Simulation summary

r2SCAN meta-GGA run on Mg2Cd5S5Se2 [Cm, #8] finished: lattice constant a = 13.80 Å, lattice constant b = 4.169 Å, lattice constant c = 12.46 Å
r²SCAN+rVV10 with dielectric-dependent hybrid r²SCAN band edges run on P-4m2 AlGaAs2(100) [zincblende (110)] on P-4m2 AlInP2(112) [zincblende (110)], fit 3 (remark: not checked against measurements) finished: valence offset (film less substrate) = 0.43 eV, conduction offset (film less substrate) = -0.08 eV
MACE-MPA-0 (machine-learned potential) run on Fe5CoNi2 [I4/mmm, #139], +2% equibiaxial strain in (001) finished: energy relative to the unstrained cell = 4.349 meV/atom, mean in-plane stress, positive in tension = 2.754 GPa
r2SCAN meta-GGA run on ScPd5Si [P4/mmm, #123] finished: states at the Fermi level = 0.16 per eV per atom
r2SCAN meta-GGA run on Y3Co2Si2 [Pbcm, #57] finished: formation energy = -0.58 eV per atom
r2SCAN meta-GGA run on ordered Si0.3Ge0.7 [R3m, #160], -2% equibiaxial strain in (0001) finished: calculated smallest direct gap = 0.975 eV
HSE06 hybrid DFT run on Ag4SeS [I41md] finished: calculated least direct gap = 0.90 eV, calculated band gap with spin-orbit coupling = 0.88 eV
r²SCAN with HSE06 band edges run on La2Zn2O5 [Pnma, #62], O(i) center, in the growth environment that most promotes this defect (remark: further charges may be stable) finished: formation energy with Fermi level in mid gap = -0.98 eV